Simulation summary

Calculations on PF3 [P63] with derived from diffusion Monte Carlo on cohesion (with LDA's fixed nodes) and from the RPA on formation and cohesion (on r2SCAN's orbitals) yield a RPA underestimation of the cohesive energy of 0.23 eV/atom.
Calculations on orthorhombic magnesium metasilicate perovskite with derived from diffusion Monte Carlo on cohesion (with LDA's fixed nodes) and from the RPA on formation and cohesion (on r2SCAN's orbitals) yield a RPA underestimation of the cohesive energy of 0.26 eV/atom.
With derived from diffusion Monte Carlo on cohesion (with LDA's fixed nodes) and from the RPA on formation and cohesion (on r2SCAN's orbitals), we obtain for ordered MgSe0.5S0.5 [R3m] a RPA underestimation of the cohesive energy of 0.17 eV/atom.